Computed values

Q: What does GW (G0W0@r2SCAN) give for GaVO4 in C2/m?
A: The calculated band-gap energy is 4.0 eV.

Q: What does HSE06 give for Y2InS in R-3m, No. 166 (keeping the Sc2InS lattice)?
A: The calculated band-gap energy is 0.0 eV.